DFT results

* SnGe₇Te₈ (R3m), (011̄5) face, top layer 4 Te, then 4 Ge and, on the other side, top layer Sn, then 3 Ge: r2SCAN+rVV10 avg. surface energy γ_s 0.36 J m⁻², mean direction-averaged surface stress (tensile positive) 0.3 N/m
* Pt₂V₃Ti₃ (Pmm2): r²SCAN elastic shear modulus 98.4 GPa, Young modulus 251 GPa, Poisson coefficient 0.28, crystal density 9.67 g/cm^3, B 186 GPa, universal anisotropy factor A_U 0.09
* AlNi₉Zr₂ (P4/mmm): r²SCAN stiffness coefficient c11 276 GPa, stiffness coefficient c12 146 GPa, stiffness coefficient c13 153 GPa, stiffness coefficient c33 268 GPa, stiffness coefficient c44 119 GPa, stiffness coefficient c66 109 GPa
* W2NiIr (Pmm2): r²SCAN (remark: metallic, and in good metals electrons carry most of the heat) electronic contribution to the thermal conductivity at room temperature (Wiedemann–Franz law) 44 W/m·K, ratio of bulk to shear moduli (K/G) 2.22, longitudinal wave speed c_L 5.31 km s⁻¹, v_t 2.81 km s⁻¹, average acoustic velocity 3.15 km s⁻¹, Debye temperature T_D 388 K, minimum lattice contribution to the thermal conductivity 1.0 W/m·K
* ZrH₂(112) (I4/mmm)/GeAsSe(001) (Pnna): r2SCAN+rVV10 smallest cross-interface atomic separation 2.62 Å, interfacial dipole energy -1.56 eV
* Si2CP4 (Aea2): sX-LDA calculated band-gap energy 0.2 eV
* eta-Sn₄Au (Ccce): SOGGA density of electronic states g(E) within roughly 0.2 eV on either side of the Fermi level 0.448 states/eV per atom
* AlZn₂Pd₈ (C2/m): r²SCAN reflectivity (450 nm) 55 %, reflectivity (550 nm) 60 %, reflectivity (633 nm) 63 %, reflectivity (650 nm) 64 %